Calculated properties

SevenNet-0 (machine-learned potential) predicts that Sr2GeO4 [I4/mmm] has an enthalpy of formation of -2.46 eV/atom.

DFT (PBEsol) gives TaNbInC [P-6m2] an enthalpy of formation of -0.50 eV/atom.